Computed values

[r2SCAN+rVV10] VYSeS3 (P-1, No. 2): density of states effective mass of holes = 3.4 m_e, effective density of states for holes at T = 300 K = 1.6e+20 cm⁻³, ΔE(VB1–VB2) = 0.26 eV
[r2SCAN+rVV10] TaWSe4 (Pm): density of states effective mass of holes = 4.6 m_e, effective density of states for holes at T = 300 K = 2.5e+20 cm⁻³, splitting between the top valence band and the next same-spin band = 0.22 eV
[r2SCAN+rVV10] HoPSe2S2 (P-1, No. 2): density of states effective mass of holes = 2.6 m_e, effective density of states for holes at T = 300 K = 1e+20 cm⁻³, ΔE(VB1–VB2) = 0.14 eV
[r2SCAN+rVV10] UCrSe4 (P2/m, No. 10): density of states effective mass of holes = 3.1 m_e, effective density of states for holes at T = 300 K = 1.3e+20 cm⁻³, splitting between the top valence band and the next same-spin band = 0.09 eV
[r2SCAN+U+rVV10] MnSb2F12 (P-1, No. 2): density of states effective mass of holes = 17 m_e, effective density of states for holes at T = 300 K = 1.8e+21 cm⁻³, splitting between the top valence band and the next same-spin band = 0.00 eV
[r2SCAN+rVV10] germanium monosulfide (GeS) (Cmcm, No. 63): density of states effective mass of holes = 0.28 m_e, effective density of states for holes at T = 300 K = 3.8e+18 cm⁻³, ΔE(VB1–VB2) = 1.01 eV